Within r2SCAN, a (118)-oriented surface of Pt<sub>7</sub>Si<sub>2</sub>Sn (I4/mmm) is found to have a surface energy γ of 1.60 J/m². FeGa<sub>2</sub>Te<sub>4</sub> (P-42m) was studied in HSE06 (remark: not the ground state), where its mean atomic volume equals 31.1 Å3/atom. Within r2SCAN+U, Mn<sub>9</sub>O<sub>16</sub>Zn<sub>3</sub> (P-4m2) is found to have a maximum phonon frequency of 699 cm⁻¹, a highest zone-center longitudinal optical phonon frequency of 687 cm⁻¹, a centroid of the phonon DOS of 361 cm⁻¹, a first-moment Debye temperature of 693 K, a largest phonon DOS gap of 0 cm⁻¹ and a zero-point energy (ZPE) of 67.2 meV atom⁻¹. Within r2SCAN+U, NiAl2O4 (P4122) (at 300 K) is found to have a κ<sub>L</sub> along a in a single 100 nm grain of 12 W m-1 K-1, a single-grain lattice thermal conductivity κ<sub>l</sub> (b axis, 100 nm grain) of 12 W m-1 K-1 and a c-axis lattice thermal conductivity of a single 100 nm grain of 13 W m-1 K-1. ZrPtAu (I4mm) was studied in r2SCAN, where its lightness (L*) equals 73, its redness (a*) equals -5, its CIE b* equals 0.00 and its C* equals 5. A configurationally random alloy of Co<sub>2</sub>Mn<sub>0.25</sub>Nb<sub>0.75</sub>Ga (Fm-3m) was studied in r2SCAN, where its mean abs. μ<sub>spin</sub> in Co spheres equals 1.03 μB, its mean abs. μ<sub>spin</sub> in Nb spheres equals 0.14 μB and its mean abs. μ<sub>spin</sub> in Mn spheres equals 3.35 μB. LaYO<sub>3</sub> (lanthanum yttriate) (Imma) was studied in r2SCAN, where its elastic shear modulus equals 59.9 GPa, its E-modulus equals 157 GPa, its Poisson ratio (ν) equals 0.31, its mass per unit volume equals 5.92 g/cm^3, its modulus of hydrostatic compression equals 132 GPa and its A<sub>U</sub> equals 0.26. The S vacancy in BaCuSF (barium copper sulfide fluoride) (P4/nmm) (at the chemical potential limit most favorable to the defect) was studied in r2SCAN with HSE06 band edges (remark: further charges may be stable), where its defect formation energy at the valence band maximum (q = +2) equals 0.85 eV, its defect formation energy at the valence band maximum (q = +1) equals 1.95 eV and its defect formation energy at the valence band maximum (q = 0) equals 2.42 eV.